{"compound": "LiVO2", "space_group": "I41/amd", "experiment": "LiVO2 (R-3m): density = 4.4 g/cm³", "method": "r2SCAN+U", "D_calc [g/cm³]": 4.18, "signed distance to the hull of all other phases (positive above) [meV/atom]": -28}
{"compound": "Hg2SiO4", "space_group": "Fddd", "method": "an optimally tuned hybrid (PBE-based)", "tuned short-range exact-exchange mixing parameter [%]": 26.9, "Wannier spread Ω of the orbital used for tuning [Å²]": 0.91}
{"compound": "rhombohedral CaBi2Te4", "space_group": "#166", "method": "HSE06 with spin-orbit coupling", "theoretical band gap [eV]": 0.20}
{"compound": "Ba3SnO4", "system": "nanosheet, +2% uniaxial strain along a shortest lattice vector", "method": "HSE06@PBE", "theoretical band gap [eV]": 1.32}